Calculated properties

[hybrid DFT (HSE06)] amorphous Si85Ta15 oxynitride with 26% N (remark: a learned potential made the glass): computed band gap (tail states included) = 3.308 eV
[hybrid DFT (HSE06)] amorphous silicon aluminum oxynitride (Al/(Si+Al) = 0.31, N/(N+O) = 0.37) (remark: a learned potential made the glass): computed band gap (tail states included) = 4.686 eV